## Nb3FeN (space group Cmcm)
DFT-r2SCAN results
magnetic moment: 0.00 μB per atom

## MnCr2Se6 (space group C2/m, No. 12)
r²SCAN+rVV10 results
magnetic moment: 0.84 μB per atom

## Zr5Mn (space group Cmmm, No. 65)
DFT-r2SCAN results
magnetic moment: 0.00 μB per atom

## Ir2MoO6 (space group P4_2/mnm, No. 136)
r²SCAN+U results
magnetic moment: 0.00 μB per atom

## MgV4O10 (space group Amm2, No. 38)
r²SCAN+U results
magnetic moment: 0.00 μB per atom

## Rb4InNp3S8 (space group R-3m, No. 166)
r²SCAN+rVV10 results
magnetic moment: 0.75 μB per atom

## Np2ZrS6 (space group C2/m, No. 12)
r²SCAN+rVV10 results
magnetic moment: 0.00 μB per atom

## corundum-type Ti2O3 (space group R-3c, No. 167)
r²SCAN+D3 results
magnetic moment: 0.00 μB per atom